At the r2SCAN+rVV10 level, lithium barium telluride (Li$_{16}$Ba$_{3}$Te$_{11}$) (No. 166) shows a volume of the conventional unit cell (hexagonal axes) of 2440 Å³ and a number of formula units Z of 3. According to r2SCAN+rVV10, CsK$_{4}$Bi$_{4}$ intermetallic (No. 12) has a volume of the conventional unit cell (Z = 2) of 771.8 Å³. At the PBE+U level, europium iron germanide (Eu$_{3}$Fe$_{4}$Ge$_{4}$) (No. 71) shows a volume of the conventional unit cell (Z = 2) of 425.9 Å³. At the GGA-PBEsol level, strontium tin sulfide (SrSnS$_{2}$) (No. 31) shows a volume of the conventional unit cell of 203.6 Å³ and a number of formula units Z of 2.